Computed values

- BaMoS4 in I41/a: PET-OMat-S (machine-learned potential) cell volume V (24 atoms) 698.3 Å³, volume per atom 29.10 Å³
- FeGaAl in Pmmm: r2SCAN cell volume V (3 atoms) 46.26 Å³, volume per atom 15.42 Å³
- tetragonal Co9MnTa2 in P4/mmm, tetragonal: r2SCAN cell volume V 142.4 Å³, number of formula units Z 1, volume per atom 11.87 Å³
- Sr3Fe2O4Cl2 in I4/mmm: r2SCAN cell volume V (22 atoms) 354.0 Å³, volume per atom 16.09 Å³
- Ba2SeH2 in P-3m1: optB88-vdW cell volume V 136.6 Å³, number of formula units Z 1
- Ti5AlI2 in I4/mmm: LDA cell volume V 332.5 Å³, number of formula units Z 2
- tetragonal HfTi4C4 in I4/m, tetragonal: GFN1-xTB (tight binding) cell volume V (18 atoms) 204.9 Å³
- NaSi in C2/c: r2SCAN cell volume V 748.5 Å³, number of atoms in the cell 32
- trigonal Bi4Al3In in P3m1, trigonal: r2SCAN cell volume V 270.3 Å³, number of formula units Z 1, volume per atom 33.79 Å³
- trigonal NbSSe in P-3m1, trigonal: vdW-DF-cx cell volume V 122.4 Å³, number of formula units Z 2
- B2 MgY: LDA cell volume V 50.94 Å³, number of formula units Z 1
- rhombohedral SrAu4As2 in R-3m, rhombohedral: mBEEF cell volume V (hexagonal axes, 21 atoms) 437.9 Å³
- tetragonal Hf2SrBaO6 in P4/mmm, tetragonal: SevenNet-0 (machine-learned potential) cell volume V 145.1 Å³, number of formula units Z 1
- monoclinic ReVO6 in P2_1, monoclinic: r²SCAN+rVV10 cell volume V 189.9 Å³, number of formula units Z 2
- rhombohedral HfSeH2 in R-3m, rhombohedral: vdW-DF3-opt1 cell volume V (hexagonal axes, Z = 6) 302.2 Å³
- tetragonal AlGaRu in P4/mmm, tetragonal: r2SCAN cell volume V 82.68 Å³, number of atoms in the cell 6
- D019 Co3W in P6_3/mmc, hexagonal: PET-OMat-S (machine-learned potential) cell volume V 92.18 Å³, number of formula units Z 2
- hexagonal GaAgY in P-6m2, hexagonal: PET-OMAD-S (machine-learned potential) cell volume V 122.4 Å³, number of atoms in the cell 6, volume per atom 20.40 Å³
- rhombohedral Al2NP in R-3m, rhombohedral: RPBE cell volume V (hexagonal axes, 12 atoms) 147.6 Å³, volume per atom 12.30 Å³
- trigonal AlGa5P6 in P3m1, trigonal: GFN1-xTB (tight binding) cell volume V (Z = 1) 268.2 Å³
- orthorhombic GaGdCa2As3 in Pnma, orthorhombic: PBE+U cell volume V (Z = 4) 703.6 Å³
- hexagonal ScErO3 in P6_3cm, hexagonal: r2SCAN cell volume V 391.8 Å³, number of atoms in the cell 30
- monoclinic PtPd5Y2Si in Cm, monoclinic: PBEsol cell volume V (Z = 2) 308.0 Å³, volume per atom 17.11 Å³
- perovskite calcium manganate in Pnma, orthorhombic: LDA (remark: not the ground state) cell volume V 197.5 Å³, number of formula units Z 4, volume per atom 9.876 Å³